Calculated properties

In(101) on WC-ended W2C(110) (ζ-Fe2N structure); r²SCAN+rVV10; work of separation 2.46 J m-2; adhesion energy W_ad (capped at twice the metal's surface energy) 1.03 J m-2; Young's contact angle 0 °; interfacial spacing d 1.90 Å
LaBi₂F₁₁ (#72); r2SCAN; La-5d N(E_F) per eV per La atom 0.029; La-4f N(E_F) per eV per La atom 0.009; Bi-6s N(E_F) per eV per Bi atom 0.18; Bi-6p N(E_F) per eV per Bi atom 0.014; F-2p N(E_F) per eV per F atom 0.057
Nb₂MoCr (#123); r2SCAN; nearest-neighbour bond length d(Nb–Cr) 2.73 Å; nearest-neighbour bond length d(Nb–Mo) 2.76 Å
CH₃CoNa₃O₇P₂ (#11); r²SCAN+rVV10; Co 3d electron count per atom (filled states) 7.2; VBM-referenced center of mass of the occupied Co 3d partial DOS -1.84 eV; H 1s electron count per atom (filled states) 0.5; VBM-referenced center of mass of the occupied H 1s partial DOS -6.95 eV; C 2p electron count per atom (filled states) 3.6; VBM-referenced center of mass of the occupied C 2p partial DOS -6.29 eV
TaVNi (#38), (013) facet, spin-restricted; r2SCAN; surface formation energy 2.9 J m-2
P2/c NiWO4(010) on R-3 MnTiO3(0001); r²SCAN+rVV10; work of separation 0.99 J m-2; smallest cross-interface atomic separation 2.02 Å; interface dipole 0.71 eV
Ca2LuPt7P3 (I-4m2); vdW-DF-cx (remark: doubtful: it includes the strain energy of another functional's geometry); ΔH_f -1.1 eV atom⁻¹
CsBe₂MoF₈ (#148); HSE06; calculated min. direct gap 5.36 eV
SiO₂(110) (I-42d) deposited on scheelite-type SrZnF₄(101); r²SCAN+rVV10; smallest cross-interface atomic separation 1.60 Å
La₃RhIn₃Sn₂ (#157), neutral interstitial He (Heᵢ), 27-site supercell, all Δμ = 0 relative to the elemental phases; r2SCAN; defect formation enthalpy ΔH_f 1.5 eV
LiAlO₂ (#122); PBEsol; static k value 6
CaLa₂O₄ (#62), holes; r²SCAN + spin-orbit coupling; thermopower at 300 K for a doping level of 1e+18 cm⁻³ 632 uV/K; thermopower at 300 K for a doping level of 1e+19 cm⁻³ 434 uV/K; thermopower at 300 K for a doping level of 1e+20 cm⁻³ 241 uV/K; thermopower at 300 K for a doping level of 1e+21 cm⁻³ 73 uV/K
AuTiS₂ (#166); r2SCAN; N(E_F) with SOC 0.41 per eV per atom
Bi2Si2O7 (C2/m), holes; r²SCAN + spin-orbit coupling; thermopower at 900 K for a doping level of 1e+18 cm⁻³ 703 uV/K; thermopower at 900 K for a doping level of 1e+19 cm⁻³ 505 uV/K; thermopower at 900 K for a doping level of 1e+20 cm⁻³ 308 uV/K; thermopower at 900 K for a doping level of 1e+21 cm⁻³ 128 uV/K
Zn₂AsI (#59), (001) facet; r²SCAN+rVV10; surface ionization energy 5.4 eV
B2P2O7F2 (P1); G0W0@r²SCAN; calculated E_g^dir (G0W0+SOC) 11.21 eV; calculated E_g,dir − E_g (G0W0+SOC) 0.09 eV